formula  space group  theory  γel [mJ/(mol K²)]
ZrV2S2Se4  No. 12  PBEsol+DMFT  34.668